monoclinic C6H7BrO4 [P21] by r²SCAN+rVV10 shifted to the HSE06 gap -> photon energy at which the direct absorption coefficient reaches 1 μm⁻¹ 5.50 eV, calculated absorption onset energy minus bandgap 0.12 eV, photon energy at which the direct absorption coefficient reaches 10 μm⁻¹ 5.53 eV, coefficient of direct absorption for 589 nm light 0.00 per μm, ideal PCE at 0.5 μm absorber thickness (direct transitions only) 0.0 %
monoclinic TiMo2C2 [C2/c] by r2SCAN (remark: metallic, and in good metals electrons carry most of the heat) -> Pugh ratio (K/G) 1.59, longitudinal wave velocity 7.73 km/s, shear-wave speed cs 4.52 km/s, average elastic wave velocity vm 5.02 km/s, Debye temp. 658 K, amorphous limit of the lattice thermal conductivity 1.8 W/m-K